DFT-PBEsol predicts that NiAgAl4 (P4/mmm, No. 123) has a bulk modulus of 103 GPa.
DFT-r2SCAN gives Ba2EuReO6 (I4/m, No. 87) a net moment of 0.80 μB/atom.
DFT-r2SCAN gives Y6Ag5Sb (Immm, No. 71) a field gradient Vzz (Sb) of -3.25 ×10²¹ V/m², a field gradient's asymmetry (Sb) of 0.62, a quadrupole coupling size (Sb) of 42.7 MHz and a highest NQR line (Sb) of 12.0 MHz.
r2SCAN with HSE06 band edges gives a C substitutional on P in Be2Si2As3P (C2, No. 5) (defect formation energy minimized over growth conditions) a formation energy with Fermi level at valence band top (charge 0) of 2.21 eV and a formation energy with Fermi level at valence band top (charge -1) of 2.26 eV.
rVV10 gives ZrSn2S4Se2 (P3m1) (at 2 GPa) (remark: without LO-TO splitting) a top optical phonon of 330 cm-1.
DFT-r2SCAN predicts that the (110) surface of C15 TaCo2 (Fd-3m) (ending in half a plane of Co over TaCo) has an outer atoms move out from slab middle (Co) of -0.14 Å.
r2SCAN+rVV10 gives Ti2Te3 (R-3c, No. 167) a states at Fermi level with spin-orbit coupling of 0.42 per eV per atom.
DFT-r2SCAN gives SrPH (P21/m, No. 11) an electron density of states mass of 0.79 m_e, an effective density of conduction states at 300 K of 1.8e+19 per cm³, a distance to the next conduction band of 0.00 eV, a hole mass of 0.52 m_e, a hole density of states mass of 0.74 m_e and an effective density of valence states at 300 K of 1.6e+19 per cm³.
the study of doping limits (r2SCAN, against HSE06's band edges) predicts that CsHoSiS4 (P212121, No. 19) has a n-type doping limit below the conduction-band bottom of 0.73 eV and a p-type doping limit above the valence-band top of -0.01 eV.
DFT-r2SCAN gives cotunnite-type thorium disulfide a mean phonon frequency (Th) of 93 cm-1 and a mean phonon frequency (S) of 232 cm-1.
DFT-r2SCAN predicts that ZnPd2PtO6 (Cmmm, No. 65) (at 600 kelvin) has a frequency below which heat is carried in 100 nm grains (50%) of 113 cm-1 and a frequency below which heat is carried in 100 nm grains (90%) of 439 cm-1.
DFT-r2SCAN gives SrMg2Ga6 (Immm, No. 71) an electrons per atom (filled shells, Ga 4s) of 1.2, a band centre from the Fermi level (filled shells, Ga 4s) of -6.63 eV, an electrons per atom (filled shells, Ga 4p) of 2.6 and a band centre from the Fermi level (filled shells, Ga 4p) of -2.93 eV.
DFT-r2SCAN gives ZrZnAl (P-6m2, No. 187) a mean Bader basin volume (Zr) of 16.1 Å³, a mean Bader basin volume (Zn) of 21.5 Å³ and a mean Bader basin volume (Al) of 14.7 Å³.
DFT-r2SCAN gives MnNi2Ir (P4/mmm, No. 123) an absorption of a small sphere in water (400 to 700 nm) of 9.9 μm²/μm³ and an absorption of a small sphere in water (700 to 1350 nm) of 4.0 μm²/μm³.
DFT-r2SCAN predicts that Mg14FeZn (P-6m2, No. 187) has a mean Bader charge (Mg) of 0.60 e, a mean Bader charge (Fe) of -4.22 e and a mean Bader charge (Zn) of -2.65 e.
r2SCAN+D3(BJ) gives a Zn substitutional on Mg (next to 6 Mg and 8 Sc) in Mg5Sc6Al (Cmmm, No. 65) (1 of 15 replaced) a density of states within about 0.4 eV of the Fermi level of 0.860 states/eV per atom.
HSE06 + SOC gives conduction electrons in Ag3SbS4 (I-42m, No. 121) a Seebeck coefficient at 300 K (doping 1e+18 per cm³) of -275 μV/K, a Seebeck coefficient at 300 K (doping 1e+19 per cm³) of -110 μV/K and a Seebeck coefficient at 300 K (doping 1e+20 per cm³) of -31 μV/K.
DFT-PBEsol predicts that hexagonal tungsten carbide (+2.4% strain applied along the [0001] axis) (remark: without LO-TO splitting) has a top optical phonon of 597 cm-1.
DFT-r2SCAN predicts that Ca4Ag3In (R-3m, No. 166) has a wavelength (dip in reflectance) of 530 nm and a reflectance (dip in reflectance) of 38 %.
DFT-HSE06 predicts that YGaF6 (110) (Fm-3m, No. 225) (terminated by 2 F, with YGaF2 beneath, from the bulk band edges) has a surface electron affinity of 2.81 eV.
RPBE predicts that CsCl-type thallium chloride has an energy of formation of -1.00 eV/atom. When it is measured, the formation enthalpy is -203.7 kJ/mol (cubic).
r2SCAN+rVV10 gives P6/mmm TaB2(10-11) on a P21/c SrBiO3(10-1) substrate (remark: this method failed a lab check: work of separation) a work of separation of 2.90 J/m².
r2SCAN+rVV10 predicts that KZnAuSe2 (Cmme, No. 67) has a nearest neighbours (Au–Se) of 2.44 Å, a nearest neighbours (Zn–Se) of 2.49 Å and a nearest neighbours (K–Se) of 3.51 Å.
r2SCAN+U predicts that Ac4Al3VO12 (Im-3m, No. 229) has a calculated band gap with spin-orbit coupling of 1.51 eV.